Calculated properties

Calculations on the Sn self-interstitial (Sn(i)) in orthorhombic TiSn7O16 in Immm, orthorhombic with r2SCAN with HSE06 band edges (remark: further charges may be stable) yield a transition level below conduction band (+4/+3) of 1.32 eV.
Calculations on an interstitial Na atom (Na(i)) in tetragonal BaTiO3 in P4mm, tetragonal with r2SCAN with HSE06 band edges (remark: By its imaginary polar vibration the perfect crystal would distort at 0 K, and these numbers are for the undistorted form) yield a transition level below conduction band (+1/0) of 0.00 eV.